CaMoO8Tl2W in R3m by PET-OMAD-S (machine-learned potential) → conventional cell volume (hexagonal axes, Z = 3) 655.7 Å³
ordered Fe3Ga0.5In0.5 in P4/mmm by PET-OMat-S (machine-learned potential) → volume of the unit cell (8 atoms) 104.3 Å³, volume per atom 13.03 Å³
Ta3TiW4 in P4/mmm by DFT-LDA → unit-cell volume 128.0 Å³, number of formula units Z 1
CuRh in P-3m1 by DFT (PBEsol) → unit cell volume (Z = 2) 50.64 Å³
Ag2GeTe4Zn in I-42m by PET-MAD-S 1.6 (machine-learned potential) → unit cell volume 490.4 Å³, number of atoms in the cell 16, volume per atom 30.65 Å³
Cu2Ga3 in P-3m1 by r2SCAN meta-GGA → volume of the unit cell (Z = 1) 74.71 Å³
KMnOSe in P4/nmm by DFT (PBEsol) (remark: not the ground state) → unit cell volume 167.8 Å³, number of atoms in the cell 8
Ag3SbTe4 in I-42m by optB88-vdW → cell volume V 539.2 Å³, number of atoms in the cell 16, volume per atom 33.70 Å³